DFT results

DFT (r2SCAN) gives Hf2ZrTaFe8 (P3m1) a magnitude of the Ta quadrupole coupling constant of 134 MHz and a highest-frequency Ta NQR line of 28.7 MHz.